r²SCAN+U predicts that Ba2Mn3(SeO3)6 (P21/c) has a Curie–Weiss temperature of -2.4 K.